Simulation summary

We ran r2SCAN shifted to the HSE06 gap on SrSnO3 (space group #12) and found that its E_onset (direct absorption, α = 1/μm) is 4.30 eV, its theoretical absorption onset relative to the band gap is 0.41 eV, its E_onset (direct absorption, α = 10/μm) is 5.04 eV, its direct absorption coefficient at 589 nm is 0.00 per μm and its ideal solar cell efficiency for a 0.5 μm thick absorber with direct absorption only is 0.0 %.
We ran r2SCAN on the (11-1) facet of SrSiS3 (space group #12) (S-terminated, with S and SiS beneath, from the bulk band edges) and found that its conduction band minimum below the vacuum level is 3.23 eV.